Computed values

crystal; space group; functional; Re ε_r at 633 nm wavelength; ε″(633 nm)
Au-In compound Au6In; R-3; DFT-r2SCAN; -13; 5.7
V-Mo-Mn compound V3MoMn4; Pmmm; DFT-r2SCAN; 7.7; 18
Fe-Ga compound Fe4Ga; I4/m; DFT-r2SCAN; -2.7; 16
Y-Au compound Y6Au5; Immm; DFT-r2SCAN; -5.5; 7.6